First-principles data

Within DFT (r2SCAN), a-Si-Y-O-N (cation ratio Si:Y = 59:41, N/(N+O) = 0.23) (remark: a learned potential made the glass) is found to have a calculated gap with tail states of 3.834 eV.
Within hybrid DFT (HSE06), amorphous Si87Ti8Ta5 oxynitride with 6% N (remark: a learned potential made the glass) is found to have a calculated gap with tail states of 3.527 eV.
amorphous Si68Y20Al12 oxynitride with 31% N was studied in hybrid DFT (HSE06) (remark: a learned potential made the glass), where its calculated gap with tail states equals 4.552 eV.